Compound  Space group  Case  Theory  Remark  Result  measured
Ag$_{2}$Al$_{4}$Cu  R-3m, no. 166  -  r2SCAN meta-GGA  -  theoretical density 5.681 g/cm^3; mean nearest-neighbour (NN) spacing 2.600 Å; lattice constant a 4.305 Å; c lattice constant 21.16 Å; average of the 11 shortest interatomic distances from the Ag site 2.755 Å  -
As$_{2}$LiSn$_{2}$  R-3m, no. 166  -  r2SCAN, corrected for spin-orbit coupling  -  formation energy from the elements -0.29 eV per atom  -
AsMgPSi  I2$_{1}$2$_{1}$2$_{1}$, no. 24  -  r2SCAN meta-GGA  signs depend on the cell's orientation  second-harmonic generation coefficient d14 -48.3 pm/V  -
hexagonal-diamond Ge  P63/mmc  +4.5% shear strain between [0001] and [11-20]  rSCAN  -  E$_{strain}$ 6.369 meV per atom; tangential stress 1.957 GPa  -
CuHf$_{4}$Mn  P4/mmm, no. 123  -  r2SCAN meta-GGA  -  net spin moment 0.59 μB per atom  -
MgSnSb2  I-42d  -  r2SCAN + SOC  The undoped crystal's own electrons and holes change the coefficient by 10 μV/K or more up to 10¹⁹ per cm³ at 900 K, and the second set's often at heavier doping and lower temperature too. Those values hang on the gap, and on giving electrons and holes the same relaxation time. r2SCAN usually makes a gap too narrow. HSE06 gives these bands a gap of 0.85 eV  intrinsic a-axis conductivity per unit relaxation time (σ$_{a}$/τ) at T = 600 K 0.0060 ×10¹⁸ per Ω m s; intrinsic a-axis conductivity per unit relaxation time (σ$_{a}$/τ) at T = 900 K 0.11 ×10¹⁸ per Ω m s; c-axis electrical conductivity per relaxation time σ/τ of the undoped material at 600 K 0.0058 ×10¹⁸ per Ω m s; c-axis electrical conductivity per relaxation time σ/τ of the undoped material at 900 K 0.10 ×10¹⁸ per Ω m s  -
Al$_{3}$Ni  Pmmm, no. 47  -1.6% equibiaxial strain in (010)  r2SCAN meta-GGA  -  calculated band-gap energy 0.00 eV  unstrained Al3Ni (Pnma): band gap 0 eV (metallic, no gap)
Cs3Ga4Al5  I-4m2  -  r2SCAN meta-GGA  -  energy above the convex hull 0.0 meV per atom; cohesive energy (E$_{coh}$) 2.75 eV per atom; theoretical density 4.19 g/cm^3  -
CaF$_{7}$P  P-1, no. 2  300 K  r2SCAN meta-GGA  -  ρc_v 2.59 MJ/(m³ K)  -
In$_{4}$Rh$_{2}$Zr$_{5}$  Pbam, no. 55  -  r2SCAN meta-GGA  metallic, and in good metals electrons carry most of the heat  Pugh ratio (K/G) 1.99; v$_{l}$ 4.90 km/s; v$_{t}$ 2.69 km/s; average acoustic velocity 3.00 km/s; θ$_{Debye}$ 326 K; κ$_{L}$,min 0.76 W m-1 K-1  -
HfTa3Mn8  P3m1  -  MACE-MPA-0 (machine-learned potential)  -  G$_{Hill}$ 57.74 GPa; Young's modulus (Voigt–Reuss–Hill average) 158.4 GPa; c$_{11}$ 290.5 GPa; c$_{12}$ 177.8 GPa; c$_{13}$ 156.6 GPa; c$_{33}$ 295.1 GPa  -
η′-Cu$_{6}$Sn$_{5}$(001)/half-Heusler ZrCoBi(110) stack  -  -  r2SCAN+rVV10 with HSE06 band edges  this method failed a lab check: a barrier's change between two metals on one substrate  electron Schottky barrier 0.55 eV; hole Schottky barrier 0.75 eV  -